Simulation summary

compound & symmetry & case & theory & remark & elastic constant C11 [GPa] & elastic constant C12 [GPa] & elastic constant C13 [GPa] & elastic constant C33 [GPa] & elastic constant C44 [GPa] \\
\hline
RhCuAl & P-3m1 & - & PBEsol & doubtful: the cell is unstable against strain in DFT & 293.8 & 158.5 & 104.1 & 351.1 & 11.30 \\
YTiPt2 & P4/mmm & on the lattice of YHfPt2 & PET-OMAD-S (machine-learned potential) & - & 138.5 & 82.29 & 77.08 & -25.78 & 19.78 \\
SrAuSn$_3$ & I4mm, tetragonal & - & PET-OMAD-S (machine-learned potential) & - & 56.02 & 56.47 & 49.69 & 61.34 & 4.51 \\
CaSnP$_2$ & I$\bar{4}$2d, tetragonal & - & PET-OMat-S (machine-learned potential) & doubtful: the cell is unstable against strain in DFT & 107.5 & 39.96 & 31.95 & 23.08 & 21.23 \\